Simulation summary

DFT (r2SCAN) run on LiPaO3 (R3c) finished: volume of the conventional unit cell (hexagonal axes, 30 atoms) = 395.7 Å³